Formula, Symmetry, Case, Theory, Remark, Result
Co3Cu3Sn2, Pmmm, -, PET-OMat-S (machine-learned potential), -, V/N 13.5 Å^3/atom
PuCe3Rb4S8, "R-3m, no. 166", -, r2SCAN+rVV10, -, E_f -2.08 eV atom⁻¹
CrCdO3, "P-1, no. 2", -, r2SCAN+U, -, nearest-neighbour Cr–O distance 1.81 Å; nearest-neighbour Cd–O distance 2.20 Å
film of RuAl(110) on ZrS3(001), -, -, r2SCAN+rVV10 with HSE06 band edges, this method failed a lab check: a barrier's change between two metals on one substrate, Schottky barrier Φn 0.38 eV; Schottky barrier Φp 1.58 eV
Fr2PoS2, "Cmc2_1, no. 36", -, r2SCAN+rVV10, -, mean atoms-in-molecules (AIM) charge on Fr 0.78 e; mean atoms-in-molecules (AIM) charge on Po 0.48 e; mean atoms-in-molecules (AIM) charge on S -1.02 e
AlInSe2, "I4/mcm, no. 140", -, r2SCAN+rVV10, -, ρ × λ (worst axis) 233 ×10⁻¹⁶ Ω m²
crednerite MnCuO2 (100) surface, -, "top layer O, then CuMn", r2SCAN+U, -, local moment on the manganese atoms nearest the surface 3.30 Bohr magnetons
CrSeI, Pmmn, -, rVV10, -, V/N 27.8 Å^3/atom
potassium pentachlorooxorhenate(V) (K2ReOCl5), "Pnma, no. 62", "(001) surface plane, top layer Cl, then O, Cl and Cl, from the bulk band edges", HSE06, -, surface EA 4.16 eV
Pb5S4Se, R-3m, -, r2SCAN, -, softest optical mode frequency at q = 0 (negative if unstable) 27.36 cm⁻¹
Ag3Mg5La2, "Cmc2_1, no. 36", -, r2SCAN+rVV10, -, theoretical density 5.06 g cm⁻³; energy relative to competing phases 38 meV per atom; atomisation energy per atom 2.88 eV atom⁻¹; density of states at the Fermi level 0.67 per eV per atom
VNbBr6, "P-31m, no. 162", -, PBEsol+DMFT, -, max. long-lived d moment (PM state) 2.651 Bohr magnetons; max. d-shell μ_inst 2.861 Bohr magnetons
GaNi3Nb2, "P6_3/mmc, no. 194", -, r2SCAN, -, theoretical band gap 0.00 eV
GaAgMg2Ba, "I4mm, no. 107", -, r2SCAN, "metallic, and in good metals electrons carry most of the heat", K/μ 2.73; longitudinal sound velocity vL 3.56 km s⁻¹; transverse acoustic velocity 1.77 km s⁻¹; mean sound speed 1.98 km s⁻¹; Debye temperature TD 199 K; minimal lattice thermal conductivity (k_min) 0.45 W m⁻¹ K⁻¹
Cu2HfP2, "P-3m1, no. 164", -, r2SCAN, -, "Drude plasma energy ħΩ_p 2.60 eV; vF,rms 6.30 ×10⁵ m/s; electrical resistivity times electron MFP 47.2 ×10⁻¹⁶ Ω m²; min. plasma freq. 2.43 eV; max. plasma freq. 2.91 eV; ρλ product along the best axis 37.3 ×10⁻¹⁶ Ω m²"
C28H30N4O14S2, "P-1, no. 2", -, r2SCAN+rVV10, -, theoretical band gap 3.42 eV
ScAl4N5, R3m, -, r2SCAN, -, E_f -1.67 eV atom⁻¹
Ga4CaO7, "C2/c, no. 15", -, DD-RSH-CAM with spin-orbit coupling, -, theoretical band gap 6.52 eV
Al4C2SeS, "I-4, no. 82", -, r2SCAN, -, "centre of the most intense infrared absorption band 715 cm⁻¹; highest infrared intensity among the vibrational modes 2506 km/mol; total IR intensity 7557 km/mol; ωLO,max 838 cm⁻¹"
Co8MoNb2Ta, "P3m1, no. 156", pressure: 5 GPa, PBEsol, -, lattice parameter a 4.655 Å; length of lattice vector c 7.584 Å; theoretical density 10.90 g cm⁻³; ⟨dNN⟩ 2.441 Å; minimum first-shell distance around Mo 2.721 Å; longest Mo bond length in the first coordination shell 2.840 Å
Sn4PtCo2, "R-3m, no. 166", Sn-119 Mossbauer data, r2SCAN, -, average Mössbauer isomer shift (IS) referenced to CaSnO3 or SnO2 1.79 mm/s
SnSr7P6, "Ibam, no. 72", -, r2SCAN+rVV10, -, theoretical band gap 1.32 eV
Al2Ir2FeMnV2, "P-4m2, no. 115", -, r2SCAN, -, elastic shear modulus 120 GPa; Young's modulus 306 GPa; Poisson's ratio 0.28; theoretical density 10.5 g cm⁻³; incompressibility K 228 GPa; universal anisotropy 0.15
Au2SrSiSe4, "I222, no. 23", -, r2SCAN and r2SCAN+rVV10, signs depend on the cell's orientation, electronic contribution to the electro-optic coefficient r41 0.98 pm/V; electronic contribution to the electro-optic coefficient r52 0.74 pm/V; electronic contribution to the electro-optic coefficient r63 0.86 pm/V